Simulation summary

SrIn2I8 (No. 12) was studied in r2SCAN+rVV10, where its quadrupole coupling size (In) equals 94.3 MHz and its highest NQR line (In) equals 15.3 MHz.
Within HSE06 + SOC, electron transport in Sb2Te5 (No. 12) is found to have a Seebeck coefficient at 900 K (doping 1e+18 per cm³) of -184 μV/K, a Seebeck coefficient at 900 K (doping 1e+19 per cm³) of -316 μV/K and a Seebeck coefficient at 900 K (doping 1e+20 per cm³) of -184 μV/K.
Within r2SCAN+rVV10, Sr6ZrO8 (No. 225) (remark: doubtful: it includes the strain energy of another functional's geometry) is found to have a formation energy of -3.3 eV/atom.
Within r²SCAN, Y2NiAu3Al4 (No. 115) is found to have a mean Bader basin volume (Y) of 16.1 Å³, a mean Bader basin volume (Ni) of 20.3 Å³, a mean Bader basin volume (Au) of 33.5 Å³ and a mean Bader basin volume (Al) of 8.5 Å³.
Within r2SCAN with HSE06 band edges, substitutional O on the N site in luzonite-type InGa3N4 (equilibrated with the crystal's decomposition phases) is found to have a formation energy with Fermi level at valence band top (charge +1) of -1.30 eV and a formation energy with Fermi level at valence band top (charge 0) of 0.83 eV.
Within r2SCAN with HSE06 band edges, crystalline Ti3Tl on amorphous Al2O3 with 2 O/nm² between them (remark: a learned potential made the glass; doubtful) is found to have a hole barrier of 4.795 eV.
Within r²SCAN, Sc2(SeO4)3 (No. 14) is found to have an energy above hull of 0.0 meV/atom, a cohesive energy of 4.58 eV/atom and a density of 3.36 g/cm³. In the lab, Sc2(SeO4)3 (P21/c) shows a density of 3.37 g/cm³ (monoclinic, X-ray density).
Mg3Rh2Ag3 (No. 189) was studied in r²SCAN, where its interband ε2 (0.5 eV) equals 84, its interband ε2 (0.75 eV) equals 41, its interband ε2 (1 eV) equals 21, its interband ε2 (1.25 eV) equals 22, its interband ε2 (1.5 eV) equals 20 and its interband ε2 (2 eV) equals 13.